Computed values

- BaAg2ZnSi (Imm2, No. 44): DFT (PBEsol) conventional cell volume 218.0 Å³, number of atoms in the cell 10
- ordered ZrSe1.5Te0.5 (C2/m, No. 12): r2SCAN+D3(BJ) conventional cell volume 650.3 Å³, number of atoms in the cell 24, volume per atom 27.10 Å³